Computed values

We ran r2SCAN meta-GGA on HfF4 [C2/c] (remark: without LO-TO splitting) and found that its highest optical phonon frequency at Γ is 679 1/cm.

We ran PET-MAD-S 1.6 (machine-learned potential) on fluorite-type LaH₂ [Fm3̄m] (+0.5% biaxial strain in the (001) plane) (remark: without LO-TO splitting) and found that its highest optical phonon frequency at Γ is 952 1/cm.

When beta-brass (ZnCu) is calculated with DFT (PBE) (remark: without LO-TO splitting), the highest optical phonon frequency at Γ is 195 1/cm.

When Au₂Y [I4/mmm] (on the lattice of ScAu2) is calculated with DFT (PBEsol) (remark: without LO-TO splitting), the highest optical phonon frequency at Γ is 218 1/cm.

We ran DFT (PBEsol) on SrAl4 [I4/mmm] (remark: without LO-TO splitting) and found that its highest optical phonon frequency at Γ is 375 1/cm.

We ran r2SCAN meta-GGA on TiHfCa₂O₆ [P2₁/c] (remark: without LO-TO splitting) and found that its highest optical phonon frequency at Γ is 802 1/cm.

When neighborite (MgNaF₃) is calculated with r²SCAN+rVV10 (remark: without LO-TO splitting), the highest optical phonon frequency at Γ is 506 1/cm.

We ran DFT (PBEsol) on Al₂BSb₃ [I4̄m2] (remark: without LO-TO splitting) and found that its highest optical phonon frequency at Γ is 502 1/cm.